DFT results

Calculations on a neutral Nd vacancy (V_Nd) in Nd-Ir-In compound Nd11Ir4In9 (Cmmm) (Nd-rich) with r2SCAN meta-GGA yield a formation energy of 1.9 eV. With r2SCAN meta-GGA, we obtain for a neutral O vacancy (V_O) (5-fold site) in calcium iridium oxide Ca2IrO4 (Cmmm) (28-atom supercell, elemental reference states) a formation energy of 4.7 eV. With DFT (PBEsol), we obtain for neutral interstitial N (N_i) in Sr6N2OF3 (C2/m) (36-atom supercell, elemental reference states) a formation energy of -2.6 eV. Calculations on neutral H at an interstitial site (H_i) in copper phosphide Cu7P (Fm-3m) (Cu-rich limit, 32-atom supercell) with PBEsol+D3(BJ) (remark: doubtful: it includes the strain energy of another functional's geometry) yield a formation energy of 0.3 eV.